First-principles data

SnAsO₄F (Pnma) by r²SCAN => static dielectric constant 7.0
GaScZn₃O₆ (R3m) by r²SCAN => static dielectric constant 12.2
TiLi₂K₂Se₄ (C222), +0.75% shear strain between [100] and [001] by GGA-PBEsol => static dielectric constant 11.5
ScAl7N8 (P3m1) by r²SCAN => static dielectric constant 9.0
strontium metavanadate (C2/m) by GGA-PBEsol => static dielectric constant 24.5
Ca₂OPo (P4/nmm) by GGA-PBEsol => static dielectric constant 15.3
ReIn₆O₁₂ (R3̄) by r2SCAN and HSE06 => static dielectric constant 27.2
AgPN₂ (I4̄2d) by r²SCAN => static dielectric constant 11.2
SnRhSbO₆ (P4₂nm) by r²SCAN => static dielectric constant 10.8
C₁₆H₂₂Br₆F₂N₂Si (P1̄) by LDA => static dielectric constant 4.8
BiLu₂SbO₆ (R3) by r²SCAN => static dielectric constant 9.7
YLaSe₄ (C2/m) by GGA-PBEsol => static dielectric constant 14.2